{"compound": "AuHfF6", "space_group": "I4/mmm", "method": "r2SCAN", "saturation magnetization [T]": 0.075}
{"compound": "Hf₃NbCN₃", "space_group": "Immm, no. 71", "method": "PBEsol", "remark": "without LO-TO splitting", "maximum zone-center phonon frequency (no LO-TO splitting) [1/cm]": 611}
{"compound": "Fr3AuCl2", "space_group": "Immm", "method": "r²SCAN+rVV10", "convex hull distance ΔE_hull [meV/atom]": 70, "ρ [g/cm³]": 5.76, "formation energy with SOC [eV per atom]": -1.518}
{"compound": "Sr3Ir2H12", "space_group": "P-3m1", "method": "r2SCAN", "convex hull distance ΔE_hull [meV/atom]": 0.0, "energy of cohesion [eV per atom]": 3.48, "ρ [g/cm³]": 5.52, "formation energy with SOC [eV per atom]": -0.678}
{"compound": "rutile (titanium dioxide)", "system": "titanium-site vacancy complexed with an oxygen-site vacancy (V_Ti–V_O)", "method": "HSE06", "remark": "sensitive to the host's soft mode; the host may rearrange around v_O–v_Ti(+1)", "total magnetization for charge state q = +1 [Bohr magnetons]": 1}
{"compound": "Ga₂AlSb₃", "space_group": "I-4m2, no. 119", "system": "ε_[100] = +3.6%, uniaxial", "method": "PET-OMat-S (machine-learned potential)", "volume per atom [Å³/atom]": 30.7}
{"compound": "LaIr₆Ge₆", "space_group": "P6/mmm, no. 191", "method": "r2SCAN", "avg. Bader charge (La) [e]": 1.49, "avg. Bader charge (Ir) [e]": -0.64, "avg. Bader charge (Ge) [e]": 0.39}
{"compound": "Sb4Se3S3", "space_group": "P21/m", "system": "Se 3d core level, reference: 2H-NbSe2, in space group 194", "method": "r2SCAN", "BE relative to the VBM [eV]": 53.22, "core-level ΔEb [eV]": 0.12, "core-level binding energy shift due to initial-state effects [eV]": -0.03, "core-hole screening contribution to the binding energy shift [eV]": 0.14}
{"compound": "C₁₀H₂₀O₂", "space_group": "P2₁, no. 4", "method": "r²SCAN+rVV10", "shear elastic modulus [GPa]": 5.7, "tensile modulus [GPa]": 14.6, "transverse contraction ratio": 0.29, "ρ [g/cm³]": 1.17, "bulk modulus (K) [GPa]": 11.4, "universal anisotropy index (5G_V/GR + KV/KR − 6)": 0.95}
{"compound": "PtS(110) on top of MnO(100)", "method": "r²SCAN+rVV10", "separation work [J/m²]": 1.09, "shortest interatomic distance across the interface [Å]": 2.12, "dipole potential step across the interface [eV]": 2.01}
{"compound": "Mg₃TaO₄", "space_group": "Cmmm, no. 65", "method": "PBEsol", "E_f [eV per atom]": -2.26}
{"compound": "Ba₂SnBi₂", "space_group": "Cmc2₁, no. 36", "system": "recoil-free γ-ray resonance absorption by tin-119", "method": "r²SCAN+rVV10", "isomer shift (IS) at the Sn site relative to CaSnO₃ or SnO₂ [mm/s]": 2.47, "quadrupolar splitting for Sn [mm/s]": 1.04, "principal EFG component Vzz at the Sn site [×10²¹ V/m²]": -12.6, "(Vxx − Vyy)/Vzz at the Sn site": 0.02}
{"compound": "InPO4", "space_group": "I41/amd", "method": "Hartree-Fock", "calculated largest energy gap near the Fermi level [eV]": 14.60, "calculated E_LUMO − E_HOMO [eV]": 14.60, "measured": "InPO4 (Cmcm): band gap 3.8 eV"}
{"compound": "FeSi-type ruthenium monosilicide", "space_group": "P2₁3, no. 198", "system": "ε_[110] = -1%, uniaxial", "method": "SOGGA11", "softest optical mode frequency at q = 0 (negative if unstable) [1/cm]": 164.9}
{"compound": "LiLuF4", "space_group": "I41/a", "method": "optB88-vdW", "calculated smallest valence-to-conduction band separation at the same k-point [eV]": 7.50, "measured": "band gap 10.4 eV (scheelite, single crystal)"}
{"compound": "interface between Pb(111) and La₂SiO₅(100)", "method": "r²SCAN+rVV10 with HSE06 band edges", "n-SBH [eV]": 2.83}
{"compound": "FePt₄Pd₄", "space_group": "I4/mmm, no. 139", "method": "LDA", "remark": "doubtful: it includes the strain energy of another functional's geometry", "E_f [eV per atom]": -0.06}
{"compound": "Y3ScO6", "space_group": "R-3", "method": "HSE06", "volume per atom [Å³/atom]": 14.0}
{"compound": "RuO₂(110) on top of AgCl(100)", "method": "r²SCAN+rVV10", "shortest interatomic distance across the interface [Å]": 2.24, "dipole potential step across the interface [eV]": 0.314}
{"compound": "Ag₂CdSiS₄", "space_group": "I-42m, no. 121", "method": "r2SCAN", "max. polar LO freq. [1/cm]": 532}
{"compound": "InGa₃AsBi₃", "space_group": "Amm2, no. 38", "method": "PBEsol", "softest optical mode frequency at q = 0 (negative if unstable) [1/cm]": 23.93}
{"compound": "C₃H₈AgN₅O₂", "space_group": "P2₁, no. 4", "method": "r²SCAN+rVV10 shifted to the HSE06 gap", "long-wavelength limit of the optical refractive index n∞": 1.79, "electronic dielectric constant": 3.19, "RI at 589 nm": 1.84, "optical birefringence (λ → ∞)": 0.276, "optical birefringence at 589 nm": 0.315, "Abbe number (νd)": 19}
{"compound": "Sc₃Mg₃Zn₂", "space_group": "R3m, no. 160", "method": "r2SCAN", "stiffness matrix element C11 [GPa]": 122, "stiffness matrix element C12 [GPa]": 36.0, "stiffness matrix element C13 [GPa]": 20.9, "stiffness matrix element C33 [GPa]": 133, "stiffness matrix element C44 [GPa]": 31.1, "stiffness matrix element C14 [GPa]": -18.0}
{"compound": "Fm-3m SnTe(110) on P-43m Cu3TaSe4(110)", "method": "r²SCAN+rVV10", "separation work [J/m²]": 0.65, "shortest interatomic distance across the interface [Å]": 2.49, "dipole potential step across the interface [eV]": -0.11}
{"compound": "CrFe₂Pt₉", "space_group": "P4/mmm, no. 123", "method": "r2SCAN", "electronic density of states at the Fermi level N(EF) [per eV per atom]": 0.94}
{"compound": "Ir₂AgGa₂", "space_group": "P4/mbm, no. 127", "method": "r2SCAN", "interband part of Im ε(ω) at a photon energy of 0.5 eV": 51, "interband part of Im ε(ω) at a photon energy of 0.75 eV": 41, "interband part of Im ε(ω) at a photon energy of 1 eV": 29, "interband part of Im ε(ω) at a photon energy of 1.25 eV": 24, "interband part of Im ε(ω) at a photon energy of 1.5 eV": 21, "interband part of Im ε(ω) at a photon energy of 2 eV": 13}
{"compound": "interface between Mo(110) and BaF₂(110)", "method": "r²SCAN+rVV10 with HSE06 band edges", "n-SBH [eV]": 2.70}
{"compound": "K₂EuTa₅O₁₅", "space_group": "Pbam, no. 55", "method": "r2SCAN", "convex hull distance ΔE_hull [meV/atom]": 0.0, "energy of cohesion [eV per atom]": 6.84, "ρ [g/cm³]": 7.40, "formation energy with SOC [eV per atom]": -3.087}
{"compound": "C12H16CaK2N12O16", "space_group": "C2/m", "system": "N on O's site, site 8j at 0.2 0.15 0.68", "method": "r²SCAN+rVV10 with HSE06 band edges", "donor level (+/0) above Ev [eV]": 1.83, "donor level (+/0) below Ec [eV]": 4.37, "acceptor level (0/-) above Ev [eV]": 2.30, "acceptor level (0/-) below Ec [eV]": 3.90}
{"compound": "hexagonal lanthanum oxide", "system": "hydrogen at an interstitial site (Hᵢ)", "method": "HSE06", "total magnetization for charge state q = +1 [Bohr magnetons]": 0, "total magnetization for charge state q = -1 [Bohr magnetons]": 0}
{"compound": "Immm V3B4(110) on Fm-3m Ag(100)", "method": "r²SCAN+rVV10", "separation work [J/m²]": 2.35, "shortest interatomic distance across the interface [Å]": 2.20, "work function difference (film minus the substrate) [eV]": 0.51}
{"compound": "GaSnBi2", "space_group": "P4/mmm", "method": "r²SCAN+rVV10", "mean atoms-in-molecules (AIM) basin volume for Ga [Å^3]": 22.4, "mean atoms-in-molecules (AIM) basin volume for Sn [Å^3]": 27.2, "mean atoms-in-molecules (AIM) basin volume for Bi [Å^3]": 30.3}